Calculated properties

rhombohedral Ti6GaN in R-3 / r2SCAN meta-GGA / volume: 15.2 Å³/atom